Within GGA-PBEsol, wurtzite InAs (P63mc) is found to have a volume of the conventional unit cell of 112.3 Å³ and a number of formula units Z of 2. CuZnBi (F-43m) was studied in optB88-vdW, where its unit-cell volume (Z = 4) equals 251.7 Å³.